- tetragonal Mg1 Zn4 Zr3(114) (I4/mmm): r2SCAN meta-GGA surface energy 1.63 J/m²
- orthorhombic Cu1 Hf1 Ir1(001) (Cmcm): r2SCAN meta-GGA surface energy 2.06 J/m²
- orthorhombic La2 Ni1 O4(131) (Cmce): r2SCAN+U surface energy 1.12 J/m²
- orthorhombic O4 Pt1 Zn2(110) (Cmm2): r2SCAN meta-GGA (remark: may be polar) surface energy 1.55 J/m²
- hexagonal Be3 V2 Zn1(10-12) (P63/mmc): DFT (PBEsol) surface energy 2.89 J/m²
- rhombohedral Ag1 Ni8 Sc3(11-26) (R3m): r2SCAN meta-GGA surface energy 2.06 J/m²
- Li2Ag4P6O18·2H2O (P-1), (101) surface, ending in H over half a plane of O, Li, AgH, O and O: r2SCAN meta-GGA surface energy 0.34 J/m²
- Ta2W3Si10 (C2/m), (110) surface: r2SCAN meta-GGA surface energy 2.39 J/m²
- 6H-BaTiO3(10-10), top layer half a layer of Ba2Ti2, then O: r2SCAN meta-GGA surface energy 1.44 J/m²
- monoclinic Cu5 Ni1(100) (C2/m), 7.5 Å film: r2SCAN meta-GGA surface energy 1.86 J/m²
- MoSi (P213), (100) surface: r2SCAN meta-GGA surface energy 2.29 J/m²
- tetragonal Pd3 Sc2 Zr1(110) (P4/mmm), 9.1 Å film: optB88-vdW (remark: doubtful: it includes the strain energy of another functional's geometry) surface energy 1.48 J/m²